Q: What does DFT (r2SCAN) give for BiAcBa₂O₆ [Fm-3m]?
A: The D_calc is 7.41 g cm⁻³, the E_compound − E_competing phases is 50 meV per atom and the E_coh is 5.20 eV per atom.

Task: estimate the DFT (r2SCAN) result for In₄CaCl₆ [P4/mnc].
Answer: optical dielectric constant calculated with r2SCAN 5.12

Task: estimate the hybrid DFT (HSE06) result for HgAg₃AsO₄ [P1].
Answer: calculated smallest direct gap 2.39 eV and calculated fundamental gap including spin–orbit effects 1.93 eV

Q: What does DFT-PBEsol give for Ti₂CSn MAX phase (-1% uniaxial deformation along [0001])?
A: The 300 K lattice-scattering resistivity in the basal plane is 10.67 uOhm cm, the e-ph coupling constant is 0.243 and the electron mean free path at 300 K is 10.77 nm.